Simulation summary

- triclinic Sr2YCoO5 [#1]: r²SCAN+U ΔH_f -2.82 eV atom⁻¹
- cubic Lu6AlGaN2 [#225]: HSE06 bulk modulus B_0 103 GPa
- InP, Cd atom occupying an In lattice site paired with a P-on-In antisite: r²SCAN E_b (Cd_In′ + P_In•• ⇌ (Cd_In-P_In)•, isolated defects minus complex) 0.61 eV, E_b (Cd_In′ + P_In• ⇌ (Cd_In-P_In)×, isolated defects minus complex) 0.38 eV, E_b (Cd_In′ + P_In× ⇌ (Cd_In-P_In)′, isolated defects minus complex) 0.16 eV
- Co2Al [P63/mmc]: BEEF-vdW electronic DOS in a window of about ±0.2 eV centered on the Fermi energy 1.701 states/eV per atom, degree of spin polarisation around E_F -66.32 %, max. atomic spin moment m_s 1.317 μ_B
- monoclinic Sr2IrSi2 [#12]: r²SCAN nearest-neighbour Ir–Si distance 2.36 Å, nearest-neighbour Sr–Si distance 2.99 Å
- monoclinic Y6Sb5Se [#12], (010) facet, 12.8-Å-thick slab: HSE03 calculated band gap 0.00 eV
- Fe4OF6 [C2/c]: r²SCAN+U avg. Bader charge (Fe) 1.56 e, avg. Bader charge (O) -1.36 e, avg. Bader charge (F) -0.82 e
- tetragonal BaPtZnIn2 [#129]: r²SCAN electron occupation of the 5p subshell per barium atom 6.0, mean energy of the filled barium 5p states measured from the Fermi level -13.55 eV, electron occupation of the 5d subshell per platinum atom 9.2, mean energy of the filled platinum 5d states measured from the Fermi level -3.00 eV, electron occupation of the 3d subshell per zinc atom 10, mean energy of the filled zinc 3d states measured from the Fermi level -7.32 eV